Calculated properties

Crystal, Space group, System, Functional, Result
Fm-3m Xe(111) on Fm-3m Mg2Sn(111), -, -, r2SCAN+rVV10, interfacial work of separation 0.154 J/m^2; smallest cross-interface atomic separation 3.53 angstrom; interface dipole -0.302 eV
Li7UO6, R3, -, DFT-HSE06, largest unsigned sphere-projected magnetic moment among uranium sites 0.88 μB
CH2N6O2, P-1, -, r2SCAN+rVV10, energy separation between the two highest valence bands 0.00 eV
B1 CdO, -, -0.8% biaxial strain in the (001) plane, WC, density of states within about 0.2 eV of the Fermi energy 0.203 states/eV per atom; avg. Fermi velocity vF 2.256 10⁵ m/s